Simulation summary

formula & space group & functional & result & observed \\
\hline
ThAg$_{2}$Br$_{8}$ & C2/m, No. 12 & r2SCAN+rVV10 & layer thickness between outermost atomic planes 4.12 Å; centre-to-centre layer separation in the crystal 5.36 Å; distance of closest approach between atoms of different layers 3.77 Å & - \\
fluorite cadmium difluoride & Fm-3m & optB86b-vdW & formation energy per atom -2.29 eV atom⁻¹ & formation enthalpy -689.7 kJ/mol, or -2.383 eV/atom (fluorite (C1), 298 K) \\
orthorhombic dilithium hydroxide chloride (Li$_{2}$(OH)Cl) & Pnma & r2SCAN & m$_{e}$* (DOS) 0.58 m_0; effective density of states for electrons at T = 300 K 1.1e+19 per cm³; energy offset of the second conduction band from the first 1.04 eV; effective mass (holes) 6.0 m_0; effective hole mass for density of states calculations 13 m_0; effective DOS N$_{v}$ (T = 300 K) 1.1e+21 per cm³ & - \\
orthorhombic AgPtRhO$_{4}$ & Imma & r2SCAN & m$_{e}$*[010] 0.71 m_0; m$_{e}$*[100] 0.75 m_0; m$_{e}$* along c 1.2 m_0 & - \\